With r2SCAN, we obtain for Hf₂O₇Ra₃ in I4/mmm an electron effective mass in the ab plane of 0.46 m_0 and an electron effective mass along the c axis of 6.7 m_0. Calculations on a Cl-on-O substitution in aluminum tantalate (AlTaO₄) in I4₁md (site 8b at 0 0.2 0.25, in the growth that favours it most) with r2SCAN with HSE06 band edges (remark: further charges may be stable) yield a formation energy E_f of the defect with charge +1 for a Fermi level at the top of the valence band of -1.10 eV and a formation energy E_f of the defect with charge 0 for a Fermi level at the top of the valence band of 2.46 eV. With r2SCAN+rVV10, we obtain for Ca₂MgSb₂ in Cmc2₁ an E_above_hull of 0.0 meV atom⁻¹, a cohesive energy (E_coh) of 3.43 eV atom⁻¹, a mass density of 3.90 g/cm³ and a ΔHf (incl. SOC) of -1.065 eV atom⁻¹. With r2SCAN, we obtain for W2O3(PO4)2 in Pnma a W 5d electron count per atom (filled states) of 3.1, a VBM-referenced center of mass of the occupied W 5d partial DOS of -4.14 eV, a P 3p electron count per atom (filled states) of 1.0, a VBM-referenced center of mass of the occupied P 3p partial DOS of -5.27 eV, an O 2p electron count per atom (filled states) of 4.9 and a VBM-referenced center of mass of the occupied O 2p partial DOS of -2.71 eV. With r2SCAN, we obtain for Mo₂Si in I4/mcm an elastic tensor component C11 of 414 GPa, an elastic tensor component C12 of 213 GPa, an elastic tensor component C13 of 172 GPa, an elastic tensor component C33 of 399 GPa, an elastic tensor component C44 of 149 GPa and an elastic tensor component C66 of 132 GPa. Calculations on TlCaPO₄·6H₂O in Pmn2₁ with r2SCAN, static, by perturbation theory yield a maximum static SHG coefficient for parallel polarizations of 1.74 pm/V and a static Kurtz–Perry effective NLO coefficient dKP of 1.04 pm/V. With r2SCAN, we obtain for IrRh in C2/m a N(EF) of 0.94 per eV per atom. Calculations on Hg₂PbTe₄ in I4̄ with HSE06 with spin-orbit coupling yield an energy gap Eg from HSE06 with spin-orbit interaction of 0.00 eV and a topological energy gap from the HSE06 hybrid functional of 0.00 eV. Calculations on Cu₂HfS₂Te in C2/m with r2SCAN yield a VBM-referenced center of mass of the occupied Te 5p partial DOS of -3.76 eV, a S 3p electron count per atom (filled states) of 4.7 and a VBM-referenced center of mass of the occupied S 3p partial DOS of -4.32 eV. Calculations on Ga₂La₂Ni₄Y in C2/m with r2SCAN yield an energy width ΔE of the hyperbolic window of 0.00 eV and an avg. Im ε_inter for λ from 800 to 2500 nm of 42. With HSE06, we obtain for the O 1s core level of Bi2O3 in P-421c a binding energy below the valence band edge of 526.68 eV. Calculations on hexagonal yttrium oxysulfide with r2SCAN yield a VB1–VB2 splitting of 0.00 eV. Calculations on the (101̄2) face of IO₆PbRb in P6₃22 (O-terminated, with O beneath) with r2SCAN yield a filled surface-state level above Ev of 1.41 eV, a depth of empty surface states below the conduction band minimum of 0.49 eV and a mean tensile surface stress (τ11 + τ22)/2 of -0.2 N/m. With HSE06, we obtain for the (101̄1) face of hexagonal sodium bismuthide in P6₃/mmc (Na-terminated, with 2 Na beneath, from the bulk band edges) a surface electron affinity χ of 2.70 eV. With r2SCAN, we obtain for AuRh₂Sn₂ in P4/mbm an interband ε2 at 0.5 eV of 27, an interband ε2 at 0.75 eV of 34, an interband ε2 at 1 eV of 18, an interband ε2 at 1.25 eV of 14, an interband ε2 at 1.5 eV of 15 and an interband ε2 at 2 eV of 16. Calculations on ordered Ba₀.₂₅Sr₀.₇₅ZrO₃ in Pm with r2SCAN yield a n (E ∥ b) of 2.072, a refractive index for light polarized at θ = 16° from z and φ = 0° from x of 2.073 and a refractive index for light polarized at θ = 74° from z and φ = 180° from x of 2.083.